compound & space group & system & theory & result \\
\hline
KNpVBr6 & P-31c & - & r2SCAN+U+rVV10 & distance between the nearest vanadium and bromine atoms 2.66 Å; distance between the nearest neptunium and bromine atoms 2.89 Å; distance between the nearest potassium and bromine atoms 3.21 Å \\
Ca8PdN4 & F-43m & - & r2SCAN & atomic volume 22 Å³ per atom \\
Y2Pd3GaSn4 & P-4m2 & - & r2SCAN & n(Y 4d) per atom summed over filled states 1.9; Y 4d-band center vs. EF (occupied states) -2.33 eV; n(Pd 4d) per atom summed over filled states 9.3; Pd 4d-band center vs. EF (occupied states) -3.57 eV; n(Ga 4s) per atom summed over filled states 1.1; Ga 4s-band center vs. EF (occupied states) -7.26 eV \\
uranium monobismuthide & R-3m & - & r2SCAN+rVV10 & n(U 6d) per atom summed over filled states 2.3; n(U 5f) per atom summed over filled states 3.0; U 5f-band center vs. EF (occupied states) -0.66 eV; n(Bi 6s) per atom summed over filled states 1.5; Bi 6s-band center vs. EF (occupied states) -10.85 eV; n(Bi 6p) per atom summed over filled states 3.5 \\
ZnNiP2O7 & P-1 & - & r2SCAN+U & energy above the ground-state hull 16 meV/atom; ρ_calc 4.14 g/cm3 \\
Co5NiGe4 & Pm & - & LDA & electronic DOS in a window of about ±0.2 eV centered on the Fermi energy 0.973 states/eV per atom; spin polarisation in the vicinity of the Fermi level -19.08 %; largest local spin magnetic moment μ_spin 0.628 μ_B \\
Zr3Ta & Cmcm & - & r2SCAN & plasma frequency 3.84 eV; rms Fermi velocity ⟨v_F²⟩^(1/2) 3.92 ×10⁵ m/s; λ × ρ0 14.2 ×10⁻¹⁶ Ω m²; lowest free-carrier plasma energy 3.67 eV; maximum plasma energy ħω_p 4.14 eV; ρλ along the most favorable axis 11.8 ×10⁻¹⁶ Ω m² \\
antimony pentoxide & C2/c & calculated at 600 K & r2SCAN & size of cubic forces relative to harmonic forces in per cent for classical thermal motion 19; percentage share of four-phonon interactions in the scattering of heat-conducting phonons 6; off-diagonal contribution to lattice thermal conductivity in percent 6 \\